According to r2SCAN, Cm2O2Se in P-3m1 has a unit cell volume of 94.05 Å³ and a number of atoms in the cell of 5. At the r²SCAN+rVV10 level, Bi₄TeSe₅ in R-3m shows a unit cell volume (hexagonal axes) of 904.8 Å³ and a number of formula units Z of 3. According to PET-MAD-S 1.6 (machine-learned potential), clinopyroxene MgGeO3 in C2/c has a unit cell volume (40 atoms) of 434.3 Å³ and a volume per atom of 10.86 Å³. At the PBEsol level, Nb₂SrBa₃O₉ in P6₃/mmc shows a unit cell volume of 489.7 Å³, a number of atoms in the cell of 30 and a volume per atom of 16.32 Å³. According to r²SCAN+rVV10, Re₂Te₃S in P-1 has a unit cell volume (12 atoms) of 287.9 Å³. At the r2SCAN level, thallium tungstate in Pnma shows a unit cell volume (28 atoms) of 570.4 Å³. At the LDA level, beta-CoAl shows a unit cell volume of 21.95 Å³, a number of formula units Z of 1 and a volume per atom of 10.98 Å³. According to r²SCAN+rVV10, Rb3P2Br9 in P-3m1 has a unit cell volume (Z = 1) of 431.9 Å³ and a volume per atom of 30.85 Å³. At the PBEsol level, Ag₄FeSc₅ in P4/mmm shows a unit cell volume (10 atoms) of 182.7 Å³. At the r2SCAN level, Hg₂Cd₂SeTe₃ in Pmm2 shows a unit cell volume of 269.8 Å³, a number of atoms in the cell of 8 and a volume per atom of 33.73 Å³. According to r2SCAN, TiSi₃ in Imma has a unit cell volume of 2491 Å³ and a number of formula units Z of 40. At the PET-OMAD-S (machine-learned potential) level, MgO in P42/mnm shows a unit cell volume (8 atoms) of 99.70 Å³. According to r2SCAN, Sn₃InSr₄ in Pmm2 has a unit cell volume (Z = 1) of 282.2 Å³. According to PBEsol, Bi₂Cu₄Na in R-3m has a unit cell volume (hexagonal axes) of 415.6 Å³, a number of atoms in the cell of 21 and a volume per atom of 19.79 Å³. At the r²SCAN+rVV10 level, ZrNaKTe₃ in P2₁/m shows a unit cell volume (12 atoms) of 434.6 Å³. According to r²SCAN+rVV10, HgK₆Te₄ in P6₃mc has a unit cell volume (Z = 2) of 859.8 Å³. According to r²SCAN+D3(BJ)-ATM, Ga₂ZnSiO₆ in P-3m1 has a unit cell volume (Z = 1) of 106.2 Å³. According to SCAN+rVV10, NiRh₂ZnC in P4/mmm has a unit cell volume of 59.13 Å³, a number of formula units Z of 1 and a volume per atom of 11.83 Å³. At the PET-OMat-S (machine-learned potential) level, CaAuCuGe2 in I-4m2 shows a unit cell volume of 194.6 Å³ and a number of atoms in the cell of 10. At the PBEsol level, NbScBa₂O₆ in Amm2 shows a unit cell volume of 278.0 Å³, a number of atoms in the cell of 20 and a volume per atom of 13.90 Å³. According to r2SCAN, NbSrSbO₆ in P-31c has a unit cell volume of 261.7 Å³ and a number of atoms in the cell of 18. According to r²SCAN+SOC, Al₂Ga₂PSb₃ in R3m has a unit cell volume (hexagonal axes) of 647.3 Å³, a number of formula units Z of 3 and a volume per atom of 26.97 Å³. According to r2SCAN, Ca2Fe3As4 in Ibam has a unit cell volume of 700.9 Å³, a number of atoms in the cell of 36 and a volume per atom of 19.47 Å³. At the PBE level, Ti₂O₅B in C2/c shows a unit cell volume (Z = 4) of 316.8 Å³.